When BiPtBaAs (Cmcm) is calculated with r²SCAN+rVV10, the Bader volume averaged over Ba sites is 26.8 Å³, the Bader volume averaged over Pt sites is 23.2 Å³, the Bader volume averaged over Bi sites is 37.5 Å³ and the Bader volume averaged over As sites is 19.9 Å³.

When AuSc4C2As (P-6m2) is calculated with DFT (r2SCAN), the E_form is -0.85 eV atom⁻¹.